Simulation summary

PrYH₆ (P4/mmm); r²SCAN; unit cell volume 73.76 Å³; number of atoms in the cell 8; volume per atom 9.220 Å³
RuO₃ (P2₁/c); r2SCAN+rVV10; unit cell volume (Z = 20) 885.6 Å³